Computed values

Q: What does DFT-r2SCAN give for V2Co9Pd (P4/mmm)?
A: The absorption cross section per particle volume (C_abs/V) for a small sphere immersed in water, 400 to 700 nm is 9.8 μm²/μm³ and the absorption cross section per particle volume (C_abs/V) for a small sphere immersed in water, 700 to 1350 nm is 3.0 μm²/μm³.

Task: estimate the DFT-r2SCAN result for BeHgZn2Te4 (I-4).
Answer: lattice parameter a 6.104 Å and lattice parameter c 12.22 Å

Task: estimate the DFT-HSE06 result for Pd5Cu2Sb (I4/mmm).
Answer: calculated bandgap energy 0.00 eV

Task: estimate the SG4 result for the LaYO3 (0001) surface (R-3) (10.2 Å thick layer).
Answer: VBM depth below vacuum 2.74 eV